C8H24Ge4MnN2S10 (No. 82) was studied in r2SCAN+rVV10, where its quadrupole coupling size (Ge) equals 26.0 MHz and its highest NQR line (Ge) equals 4.31 MHz.
Within r2SCAN meta-GGA, Zn3In2Ga4 (Fmmm) is found to have a states at the Fermi level per eV per atom of its element (Zn 3d) of 0.009, a states at the Fermi level per eV per atom of its element (In 5s) of 0.12, a states at the Fermi level per eV per atom of its element (In 5p) of 0.28, a states at the Fermi level per eV per atom of its element (Ga 4s) of 0.10 and a states at the Fermi level per eV per atom of its element (Ga 4p) of 0.31.
P63/mmc AuSn(10-11)/P3m1 CuScS2(11-20) was studied in r2SCAN+rVV10 with HSE06 band edges (remark: this method failed a lab check: a barrier's change between two metals on one substrate), where its electron barrier equals 0.86 eV and its hole barrier equals 0.99 eV.
Within PET-MAD, Zr4AlN2 (Cmcm) (temperature: 1600) is found to have a difference between the largest and the smallest expansion along the cell's axes, from 300 K to 1600 K, in dynamics under a universal potential of 2.0 10⁻⁶/K.
brownmillerite dicalcium ferrite was studied in DFT-LDA, where its calculated band gap equals 0.00 eV.
Within r2SCAN meta-GGA, Hf2P (No. 58) is found to have a states at the Fermi level of 0.51 per eV per atom.
RhGa on a 4H-SiC(0001) substrate was studied in r2SCAN meta-GGA, where its interface energy equals 1.52 J/m².
Within r2SCAN+U, FeRhF6 (No. 148) is found to have a rms displacement at 298 K (Fe, c) of 0.069 Å, a rms displacement at 298 K (Fe, perpendicular to c) of 0.072 Å, a rms displacement at 298 K (Rh, c) of 0.063 Å, a rms displacement at 298 K (Rh, perpendicular to c) of 0.065 Å, a rms displacement at 298 K (F, c) of 0.103 Å and a rms displacement at 298 K (F, perpendicular to c) of 0.096 Å.
Within r2SCAN meta-GGA, SrZn2As2 (No. 139) is found to have a hole mass (in the ab plane) of 1.4 m_e and a hole mass (along c) of 0.11 m_e.
Within r2SCAN meta-GGA, Li3Ca2US6 (No. 12) is found to have a sizes of spin moments (with spin-orbit coupling, U) of 1.09 μB.
RhNiZn2 (No. 123) was studied in DFT (PBEsol), where its lowest optical phonon at the zone centre (negative if imaginary) equals 82.76 cm⁻¹, its resistivity from phonons at 300 K (in the basal plane) equals 4.117 μΩ cm, its resistivity from phonons at 300 K (along c) equals 4.501 μΩ cm, its electron-phonon coupling constant λ equals 0.088 and its electrons' mean free path at 300 K equals 33.87 nm.
Pd6InSb2 (P-62m) was studied in r2SCAN meta-GGA, where its reflectance (450 nm) equals 50 %, its reflectance (550 nm) equals 58 %, its reflectance (633 nm) equals 62 % and its reflectance (650 nm) equals 64 %.
lutetium oxyfluoride (No. 216) was studied in r2SCAN meta-GGA, where its bulk modulus equals 170 GPa.
Be3MgSeTe3 (No. 160) was studied in GFN1-xTB (tight binding), where its lowest optical phonon at the zone centre (negative if imaginary) equals 50.05 cm⁻¹.
Au3B2 (R-3c) was studied in DFT-LDA, where its density of states within about 0.2 eV of the Fermi level equals 0.262 states/eV per atom.
Within PBEsol with spin–orbit coupling, HfMoAs (No. 189) is found to have a resistivity at 300 K (a) of 120 μΩ cm and a resistivity at 300 K (c) of 33 μΩ cm.